When In2AlP3 (space group #36) is calculated with PET-OMat-S (machine-learned potential), the unit cell volume (Z = 4) is 585.6 Å³. We ran PBE+D3(BJ) on W2Re2Se7Te (space group #6) and found that its unit cell volume is 244.3 Å³ and its number of formula units Z is 1. We ran GGA-PBE on Zr3Ge3N8 (space group #146) and found that its unit cell volume (hexagonal axes, 42 atoms) is 552.8 Å³. We ran r2SCAN+rVV10 on TaVB4 (space group #51) and found that its unit cell volume is 101.7 Å³, its number of atoms in the cell is 12 and its volume per atom is 8.473 Å³. We ran rSCAN on SrPd2As2 (space group #139) and found that its unit cell volume (10 atoms) is 198.9 Å³. When SrCd2Br5Cl (space group #8) is calculated with GGA-PBEsol, the unit cell volume (18 atoms) is 573.8 Å³. We ran HSE on Zr4HfRu (space group #123) and found that its unit cell volume (Z = 1) is 126.7 Å³ and its volume per atom is 21.12 Å³. When KTiPSe5 (space group #12) is calculated with HSE, the unit cell volume is 955.8 Å³ and the number of formula units Z is 4. When ScBiO2Se (space group Cmcm) is calculated with GGA-PBEsol, the unit cell volume (Z = 4) is 332.5 Å³ and the volume per atom is 16.62 Å³. We ran r²SCAN on BaGdO (space group #11) and found that its unit cell volume (24 atoms) is 840.2 Å³. When VCuCd2 (space group #123) is calculated with PET-OMat-S (machine-learned potential) (remark: not the ground state), the unit cell volume is 70.05 Å³ and the number of formula units Z is 1. When Pd5Cu5Ag2 (space group #2) is calculated with r²SCAN, the unit cell volume (Z = 1) is 167.5 Å³ and the volume per atom is 13.96 Å³.